DFT results

calcium nickel phosphide Ca2NiP2 (C2/m); r2SCAN meta-GGA; shortest Ni–P distance 2.18 angstrom; shortest Ca–P distance 2.93 angstrom